{"formula": "trigonal RuRh₂Ga₃", "sg": "P3̄m1", "xc": "r2SCAN", "states at the Fermi level per eV per atom of its element (Ru 4d)": 0.43, "states at the Fermi level per eV per atom of its element (Rh 4d)": 0.21, "states at the Fermi level per eV per atom of its element (Ga 4s)": 0.029, "states at the Fermi level per eV per atom of its element (Ga 4p)": 0.075}
{"formula": "triclinic La₃PtAg", "sg": "P1̄", "xc": "r2SCAN", "states at the Fermi level per eV per atom of its element (La 5d)": 1.05, "states at the Fermi level per eV per atom of its element (La 4f)": 0.12, "states at the Fermi level per eV per atom of its element (Pt 5d)": 0.14, "states at the Fermi level per eV per atom of its element (Ag 4d)": 0.057}
{"formula": "monoclinic CrAl₃", "sg": "C2/m", "xc": "r2SCAN", "states at the Fermi level per eV per atom of its element (Cr 3d)": 0.72, "states at the Fermi level per eV per atom of its element (Al 3p)": 0.19}
{"formula": "CaAuGa", "sg": "Imm2", "xc": "r2SCAN", "states at the Fermi level per eV per atom of its element (Ca 3d)": 0.37, "states at the Fermi level per eV per atom of its element (Au 5d)": 0.087, "states at the Fermi level per eV per atom of its element (Ga 4s)": 0.045, "states at the Fermi level per eV per atom of its element (Ga 4p)": 0.74}
{"formula": "hexagonal Ti₆MnTe₂", "sg": "P6̄2m", "xc": "r2SCAN", "states at the Fermi level per eV per atom of its element (Ti 3d)": 0.84, "states at the Fermi level per eV per atom of its element (Mn 3d)": 0.52, "states at the Fermi level per eV per atom of its element (Te 5s)": 0.005, "states at the Fermi level per eV per atom of its element (Te 5p)": 0.035}
{"formula": "Co3CuSb12", "sg": "R-3", "xc": "r2SCAN", "states at the Fermi level per eV per atom of its element (Co 3d)": 0.47, "states at the Fermi level per eV per atom of its element (Cu 3d)": 0.24, "states at the Fermi level per eV per atom of its element (Sb 5s)": 0.040, "states at the Fermi level per eV per atom of its element (Sb 5p)": 0.19}
{"formula": "monoclinic SbP₅", "sg": "P2₁/m", "xc": "r2SCAN", "states at the Fermi level per eV per atom of its element (Sb 5s)": 0.013, "states at the Fermi level per eV per atom of its element (Sb 5p)": 0.16, "states at the Fermi level per eV per atom of its element (P 3p)": 0.064}
{"formula": "monoclinic Mn₃O(SeO₃)₃", "sg": "C2/m", "xc": "r²SCAN+U", "states at the Fermi level per eV per atom of its element (Mn 3d)": 0.13, "states at the Fermi level per eV per atom of its element (Se 4p)": 0.013, "states at the Fermi level per eV per atom of its element (O 2p)": 0.029}
{"formula": "orthorhombic CaFe₂O₂(PO₄)₂", "sg": "Fddd", "xc": "r²SCAN+U", "states at the Fermi level per eV per atom of its element (Ca 3d)": 0.001, "states at the Fermi level per eV per atom of its element (Fe 3d)": 0.039, "states at the Fermi level per eV per atom of its element (P 3p)": 0.00, "states at the Fermi level per eV per atom of its element (O 2p)": 0.036}
{"formula": "tetragonal Mg₅AgAu₂In₂", "sg": "P4/mbm", "xc": "r2SCAN", "states at the Fermi level per eV per atom of its element (Ag 4d)": 0.030, "states at the Fermi level per eV per atom of its element (Au 5d)": 0.045, "states at the Fermi level per eV per atom of its element (In 5s)": 0.082, "states at the Fermi level per eV per atom of its element (In 5p)": 0.52}
{"formula": "orthorhombic La₂Rh₃In₅", "sg": "Cmc2₁", "xc": "r2SCAN", "states at the Fermi level per eV per atom of its element (La 5d)": 0.67, "states at the Fermi level per eV per atom of its element (La 4f)": 0.089, "states at the Fermi level per eV per atom of its element (Rh 4d)": 0.47, "states at the Fermi level per eV per atom of its element (In 5s)": 0.051, "states at the Fermi level per eV per atom of its element (In 5p)": 0.42}
{"formula": "tetragonal LaRhCuGaSn", "sg": "P4/nmm", "xc": "r2SCAN", "states at the Fermi level per eV per atom of its element (La 5d)": 0.78, "states at the Fermi level per eV per atom of its element (La 4f)": 0.078, "states at the Fermi level per eV per atom of its element (Rh 4d)": 0.44, "states at the Fermi level per eV per atom of its element (Cu 3d)": 0.087, "states at the Fermi level per eV per atom of its element (Ga 4s)": 0.055, "states at the Fermi level per eV per atom of its element (Ga 4p)": 0.61}
{"formula": "CaPdAuGa2", "sg": "P4/nmm", "xc": "r2SCAN", "states at the Fermi level per eV per atom of its element (Ca 3d)": 0.37, "states at the Fermi level per eV per atom of its element (Pd 4d)": 0.27, "states at the Fermi level per eV per atom of its element (Au 5d)": 0.093, "states at the Fermi level per eV per atom of its element (Ga 4s)": 0.041, "states at the Fermi level per eV per atom of its element (Ga 4p)": 0.48}
{"formula": "hexagonal Y₂CuSi₃", "sg": "P6/mmm", "xc": "r2SCAN", "states at the Fermi level per eV per atom of its element (Y 4d)": 0.63, "states at the Fermi level per eV per atom of its element (Cu 3d)": 0.084, "states at the Fermi level per eV per atom of its element (Si 3p)": 0.092}
{"formula": "tetragonal TlBa₂CuO₅", "sg": "P4/mmm", "xc": "r2SCAN", "states at the Fermi level per eV per atom of its element (Tl 6s)": 0.005, "states at the Fermi level per eV per atom of its element (Tl 6p)": 0.021, "states at the Fermi level per eV per atom of its element (Ba 5d)": 0.018, "states at the Fermi level per eV per atom of its element (Cu 3d)": 0.36, "states at the Fermi level per eV per atom of its element (O 2p)": 0.56}
{"formula": "hexagonal Y₃AgIn₅", "sg": "P6̄2m", "xc": "r2SCAN", "states at the Fermi level per eV per atom of its element (Y 4d)": 0.71, "states at the Fermi level per eV per atom of its element (Ag 4d)": 0.098, "states at the Fermi level per eV per atom of its element (In 5s)": 0.091, "states at the Fermi level per eV per atom of its element (In 5p)": 0.23}